PBE+D3(BJ) run on monoclinic Sn₃S₄Se₂ in C2/m, two-dimensional structure, 2 monolayers finished: cleavage energy E_cl = 0.33 J m-2
PBE+D3(BJ) run on monoclinic HgPBr in Cm, two-dimensional structure, 3 monolayers finished: cleavage energy E_cl = 0.45 J m-2
PBE+D3(BJ) run on rhombohedral MnBi₂Te₄ in R3̄m, two-dimensional structure, 1-layer-thick film (remark: not the ground state) finished: cleavage energy E_cl = 0.44 J m-2
vdW-DF2 run on graphite (carbon) in P6₃/mmc, two-dimensional structure, 1-layer-thick film finished: cleavage energy E_cl = 0.42 J m-2